{"formula": "SrCuO2", "sg": "Cmcm", "case": "-3% biaxial strain in the (010) plane", "xc": "optPBE-vdW", "remark": "doubtful: a missing or small moment may come from starting with too little spin, or none", "average DOS within approximately ±0.2 eV of the Fermi level [states/eV per atom]": 0.189}
{"formula": "In5PAs4", "sg": "R-3m", "xc": "DFT-HSE06", "remark": "doubtful", "average DOS within approximately ±0.2 eV of the Fermi level [states/eV per atom]": 0.381}
{"formula": "ordered FeTe0.5Se0.5S", "sg": "Pm", "xc": "DFT-PBEsol", "average DOS within approximately ±0.2 eV of the Fermi level [states/eV per atom]": 0.227}
{"formula": "NbWTiC3", "sg": "Cm", "xc": "r2SCAN+SOC", "average DOS within approximately ±0.2 eV of the Fermi level [states/eV per atom]": 0.586}
{"formula": "MgRuIn", "sg": "Amm2", "xc": "DFT-PBEsol", "average DOS within approximately ±0.2 eV of the Fermi level [states/eV per atom]": 0.439, "isotropic shear modulus μ (Hill approximation) [GPa]": 60.36, "E_VRH [GPa]": 154.8, "Voigt-Reuss-Hill Poisson ratio ν_VRH": 0.282, "longitudinal sound velocity vl (polycrystalline) [km s⁻¹]": 5.009, "polycrystalline shear wave velocity [km s⁻¹]": 2.760}
{"formula": "SnTi3C2Se2", "sg": "P3m1", "xc": "SCAN", "average DOS within approximately ±0.2 eV of the Fermi level [states/eV per atom]": 0.366}
{"formula": "MgLu3O", "sg": "Pm-3m", "xc": "DFT-PBEsol", "average DOS within approximately ±0.2 eV of the Fermi level [states/eV per atom]": 0.525}
{"formula": "MoRuAl4", "sg": "Cmmm", "case": "(010) surface, 12.7 Å film", "xc": "vdW-DF-cx", "average DOS within approximately ±0.2 eV of the Fermi level [states/eV per atom]": 0.614}